Simulation summary

When Cu$_{2}$MnZrTe$_{4}$ [Fmm2] is calculated with HSE06, the largest local magnetic moment (spin contribution) is 4.625 Bohr magnetons.

We ran PBEsol on InAl$_{2}$P$_{3}$ [C2/m] and found that its calculated band gap is 0.46 eV.